formula; space group; functional; work function φ [eV]
Ca2PtInGaAs3(11-21) surface; P-6m2; r2SCAN+rVV10; 4.1